Calculated properties

| crystal | space group | theory | remark | result |
|---|---|---|---|---|
| AcH₂At | #164 | r2SCAN+rVV10 | - | effective mass of electrons 0.76 m_e |
| Fr₂Cu₂F₇ | #12 | HSE06 hybrid DFT | - | computed electronic band gap 1.0 eV |
| Li2BaSi | Pmmn | r2SCAN+SOC | The undoped crystal's own electrons and holes change the coefficient by 10 μV/K or more up to 10²⁰ per cm³ at 300 K, up to 10²⁰ at 600 K and up to 10²⁰ at 900 K, and the second set's often at heavier doping and lower temperature too. Those values hang on the overlap, and on giving electrons and holes the same relaxation time. r2SCAN can close a real gap. HSE06 gives these bands no gap | undoped thermopower at 300 K with ∇T along c -78 μV/K; undoped thermopower at 600 K with ∇T along c -118 μV/K; undoped thermopower at 900 K with ∇T along c -136 μV/K |
| SrMgS₂ | #123 | r2SCAN+D4 | - | enthalpy of formation -1.9 eV atom⁻¹ |
| (011̄2) V₂N surface | #164 | r2SCAN meta-GGA | - | surface energy per unit area 2.6 J m-2 |
| CsCeVS₄ | #11 | r2SCAN+rVV10 | - | computed Eg^dir 0.14 eV |
| Y₃SeBr₇ | #156 | r2SCAN+rVV10 | - | yttrium 4d occupation number per atom 1.7; selenium 4p occupation number per atom 4.6; occupied Se 4p band center relative to the valence band maximum -0.57 eV; bromine 4p occupation number per atom 5.4; occupied Br 4p band center relative to the valence band maximum -1.77 eV |
| KBaAu₃H₆ | #146 | r2SCAN meta-GGA | - | r2SCAN Eg w/o SOC 2.79 eV |